Computed values

formula; space group; case; functional; total magnetic moment change ΔM upon vacancy formation [μ_B]
SrPtSb-type BaPtAs; -; neutral vacancy on the barium sublattice; r²SCAN; 0.00
AgCd2AlSe4; I-42m; neutral Ag vacancy; r²SCAN+rVV10; 0.00
Y3BiO6; R-3; neutral vacancy on the oxygen sublattice; r²SCAN; 0.00
Rb2Pd3S4; Fddd; neutral Pd vacancy; r²SCAN+rVV10; 0.00
Li2BrCl; P3m1; neutral vacancy on the lithium sublattice; r²SCAN; 1
CaY4AgAlBi; Fmmm; neutral vacancy on the bismuth sublattice; GGA-PBEsol; 0.00
Zn2SiO4; I-42d; neutral O vacancy; HSE; 0.00
Hf11N12; P-1; neutral vacancy on the nitrogen sublattice; r²SCAN; 0.00
Bi2WO4(TeO3)2; C2/c; neutral vacancy on the tellurium sublattice; r²SCAN+rVV10; 0.00
CaFe2Si4O12; C2; neutral O vacancy; r²SCAN+U; 0.00